{"formula": "hexagonal Al2In3Zr3", "sg": "#189", "xc": "vdW-DF3-opt2", "volume of the conventional unit cell (Z = 1) [Å³]": 166.7}